First-principles data

rhombohedral Pd3Sn2Se2 (space group R-3m, #166)
functional: DFT-r2SCAN
spectral reflectance R(λ) at 450 nm: 48 %
spectral reflectance R(λ) at 550 nm: 51 %
spectral reflectance R(λ) at 633 nm: 55 %
spectral reflectance R(λ) at 650 nm: 54 %

monoclinic BaAg2SnSe2S2 (space group C2, #5)
functional: r2SCAN+rVV10
EFG tensor eigenvalue Vzz for Ba: -2.30 ×10²¹ V/m²
Ba quadrupolar asymmetry parameter ηQ: 0.64
magnitude of e²qQ/h at the Ba site: 13.1 MHz
highest Ba NQR frequency: 6.99 MHz
EFG tensor eigenvalue Vzz for Sn: -2.00 ×10²¹ V/m²
Sn quadrupolar asymmetry parameter ηQ: 0.36

rock-salt InAs (space group Fm-3m)
functional: r2SCAN+rVV10
remark: doubtful
density of states within about 0.4 eV of the Fermi energy: 0.522 states/eV per atom

monoclinic BCN (space group Pm, #6)
functional: r2SCAN+rVV10
energy barrier for interlayer sliding: 1.21 meV/Å^2

tetragonal Ba2Zn (space group I4/mmm, #139)
functional: DFT-r2SCAN
electron-phonon coupling parameter λep: 0.49
partial λ of the lowest three phonon branches relative to λ_tot: 40 %
superconducting Tc: 0.53 K
Tc^aniso: 0.72 K
Tc^McMillan: 0.59 K
Allen–Dynes Tc: 0.60 K

rhombohedral Sn2Ge3S2Se3 (space group R3m, #160)
functional: DFT-PBEsol
remark: doubtful: it relaxed to a cell whose proportions differ from the given one's by over 8%
lowest ω_opt(Γ) (< 0 if imaginary): 19.25 cm-1

tetragonal V2MnCoIr2Ga2 (space group P-4m2, #115)
functional: DFT-r2SCAN
iridium 5d occupation number per atom: 8.0
band center ε_5d − EF of occupied Ir states: -3.86 eV
gallium 4s occupation number per atom: 1.2
band center ε_4s − EF of occupied Ga states: -8.26 eV
gallium 4p occupation number per atom: 2.7
band center ε_4p − EF of occupied Ga states: -4.37 eV

orthorhombic Ba2IrCu (space group Amm2, #38)
functional: DFT-r2SCAN
EFG tensor eigenvalue Vzz for Cu: -6.22 ×10²¹ V/m²
Cu quadrupolar asymmetry parameter ηQ: 0.18
magnitude of e²qQ/h at the Cu site: 33.1 MHz
highest Cu NQR frequency: 16.6 MHz

CuBe3AlO5 (space group R3m), temperature: 300
functional: Boltzmann equation in r2SCAN
average κL at 300 K (BTE, r2SCAN): 85.51 W/(m·K)
minimum principal component of κph(300 K) from the BTE at the r²SCAN level: 31.49 W/(m·K)
ratio of largest to smallest principal lattice thermal conductivity at 300 K from the phonon Boltzmann equation at the r²SCAN level: 3.57
average relative linewidth ⟨Γ/ω⟩ at 300 K from the r2SCAN phonon Boltzmann equation: 0.57 %
coherence fraction κC/(κP + κC) at 300 K from r2SCAN BTE calculations: 0.25 %

Sr2LaGaO5 (space group Fmmm), Ga on La's site
functional: r2SCAN with HSE06 band edges
number of unpaired electrons per defect of charge +2: 0.00
number of unpaired electrons per defect of charge +1: 1
number of unpaired electrons per defect of charge 0: 0.00
number of unpaired electrons per defect of charge -2: 0.00

tetragonal ZrTiCu2Sn4 (space group P4mm, #99)
functional: DFT-r2SCAN
Bader volume averaged over Zr sites: 16.1 Å3
Bader volume averaged over Ti sites: 12.4 Å3
Bader volume averaged over Cu sites: 14.9 Å3
Bader volume averaged over Sn sites: 24.1 Å3

FeSi2 (space group Fm-3m)
functional: DFT-r2SCAN
iron 3d occupation number per atom: 7.2
band center ε_3d − EF of occupied Fe states: -2.00 eV
silicon 3p occupation number per atom: 2.7
band center ε_3p − EF of occupied Si states: -4.45 eV

orthorhombic C3H7NO2Te (space group P2_12_12_1, #19)
functional: MACE-MPA-0+D3(BJ) (machine-learned potential)
remark: doubtful: it relaxed to a cell whose proportions differ from the given one's by over 8%
average volume per atom: 10.7 Å3/atom

monoclinic Ag2HgSnTe3S (space group Cm, #8)
functional: HSE06 + SOC
Seebeck coefficient S of the undoped material at 300 K: -402 μV/K
Seebeck coefficient S of the undoped material at 600 K: -242 μV/K
Seebeck coefficient S of the undoped material at 900 K: -182 μV/K

trigonal La2Pd3AuSn2 (space group P3m1, #156), (10-10)-oriented surface, 2 Sn termination above LaPd2 and, on the other side, LaPdAu termination above LaPd2
functional: DFT-r2SCAN
averaged surface energy E_surf: 1.13 J/m²
mean direction-averaged surface stress (tensile positive): 1.3 N/m

Ga5AlPN5 (space group P3m1)
functional: DFT-HSE06
remark: doubtful: it includes the strain energy of another functional's geometry
enthalpy of formation: -0.53 eV atom⁻¹